DFT results

With PET-OMat-S (machine-learned potential), we obtain for Ga substituting for Ge in Si7Ge (Cm) (1 in 4) a ΔE_sub of 0.4 eV. Calculations on a Mg substitutional on In in InSc2N3 (P-3m1, no. 164) (under +3% of biaxial strain in the (0001) plane ({111} on the underlying cubic axes), 1 in 4) with DFT-LDA yield a ΔE_sub of -1.1 eV. With r2SCAN meta-GGA, we obtain for a S substitutional on N (site 4 of 8) in ordered Ge1.5Si1.5N4 (Cc, no. 9) (1 in 16) (remark: doubtful: it includes the strain energy of another functional's geometry) a ΔE_sub of 4.8 eV. Calculations on a Pb substitutional on In in AlInO3 (R32, no. 155) (1 in 8) with DFT (PBE) yield a ΔE_sub of 2.7 eV.